DFT results

| Formula | Symmetry | Functional | Remark | Result |
|---|---|---|---|---|
| Li₃MnSiO₄(CO₃) | No. 11 | r2SCAN+U | - | average on-site plus induced spin moment μs per Mn 4 μB |
| BaCoGa2 | Cmcm | DFT (r2SCAN) | - | average on-site plus induced spin moment μs per Co 1.65 μB |
| RbNa₂MoF₆ | No. 58 | r2SCAN+U | - | average on-site plus induced spin moment μs per Mo 3 μB |
| RbAcVS₄ | No. 11 | r2SCAN+rVV10 | - | average on-site plus induced spin moment μs per V 1 μB |
| BaSr₂Fe₂N₄ | No. 71 | DFT (r2SCAN) | - | average on-site plus induced spin moment μs per Fe 2.01 μB |
| NbVPt₂ | No. 65 | DFT (r2SCAN) | The state that began with all its spins parallel has lost its moments, and lies 70 meV per spin above this order in r2SCAN, which is far less than parallel spins do in the model. So its spins don't follow the model, and none of these values can be relied on | average on-site plus induced spin moment μs per V 1.37 μB |
| Sr₃NiScO₆ | No. 15 | r2SCAN+U | - | average on-site plus induced spin moment μs per Ni 1 μB |
| BaAg2RuF8 | P2/m | DFT (r2SCAN) | - | average on-site plus induced spin moment μs per Ru 2 μB |
| Sr₅Cr₂N₆ | No. 15 | DFT (r2SCAN) | - | average on-site plus induced spin moment μs per Cr 1.13 μB |
| Ba₃Fe₃TaSi₂O₁₄ | No. 150 | r2SCAN+U | - | average on-site plus induced spin moment μs per Fe 5 μB |
| BaRuVO6 | P312 | DFT (r2SCAN) | - | average on-site plus induced spin moment μs per Ru 2.9 μB |
| ZnCrAsO₆ | No. 102 | r2SCAN+U | - | average on-site plus induced spin moment μs per Cr 1 μB |
| Sr₃RhTi₂O₉ | No. 164 | DFT (r2SCAN) | - | average on-site plus induced spin moment μs per Rh 1 μB |
| C6H12MnN8O4 | P-1 | r2SCAN+rVV10 | - | average on-site plus induced spin moment μs per Mn 5 μB |
| Ba₂NiReO₆ | No. 225 | DFT (r2SCAN) | - | average on-site plus induced spin moment μs per Ni 1.99 μB; average on-site plus induced spin moment μs per Re 0.99 μB |
| CuGaCr₄S₈ | No. 216 | DFT (r2SCAN) | - | average on-site plus induced spin moment μs per Cr 3 μB |